First-principles data

sodium cadmium sulfate in C2/c, No. 15 by r²SCAN → mean Bader charge (Na) 0.91 e, mean Bader charge (Cd) 1.50 e, mean Bader charge (S) 4.07 e, mean Bader charge (O) -1.43 e
SnRh₂Ca₆ in Immm, No. 71 by r²SCAN → mean Bader charge (Ca) 1.20 e, mean Bader charge (Rh) -2.17 e, mean Bader charge (Sn) -2.38 e